| formula | space group | functional | result |
|---|---|---|---|
| ordered Mg0.5Cd0.5Te | No. 156 | r2SCAN+D3(BJ) | unit-cell volume 135.1 Å³; number of atoms in the cell 4; volume per atom 33.77 Å³ |
| Au3Zn | P-6m2 | PBEsol | volume of the unit cell (Z = 1) 65.21 Å³ |
| Ruddlesden-Popper Ba2ZrO4 | I4/mmm | PET-OMAD-S (machine-learned potential) | conventional cell volume 233.0 Å³; number of formula units Z 2; volume per atom 16.65 Å³ |
| NiPtRhW | No. 119 | optB86b-vdW | cell volume V (8 atoms) 110.0 Å³ |
| OsScSr2O6 | No. 87 | PBE | unit cell volume 260.6 Å³; number of formula units Z 2 |
| C15 Co2Zr | No. 227 | r2SCAN | unit cell volume 334.8 Å³; number of formula units Z 8 |
| CrPdLiF6 | No. 163 | PBE+U | volume of the conventional unit cell 216.2 Å³; number of formula units Z 2 |
| PbCo | No. 221 | PBEsol | volume of the conventional unit cell (Z = 1) 34.14 Å³ |
| CuLiBr2 | No. 123 | PBE | volume of the conventional unit cell (Z = 1) 80.67 Å³ |
| SrMgBiSb | P4/nmm | r2SCAN | volume of the conventional unit cell (Z = 2) 250.8 Å³ |
| WMgEuSrO6 | No. 216 | r2SCAN | cell volume V 492.4 Å³; number of atoms in the cell 40 |
| AlGa4As5 | No. 82 | PBEsol | conventional cell volume 455.1 Å³; number of formula units Z 2 |